Calculated properties

* CuSO4 (space group P21/m): r2SCAN+rVV10 highest phonon frequency 1299 cm-1, highest longitudinal phonon frequency at gamma 1299 cm-1, mean phonon frequency 477 cm-1, Debye temperature of the mean phonon frequency 914 K, widest phonon gap 196 cm-1, zero point energy 88.6 meV/atom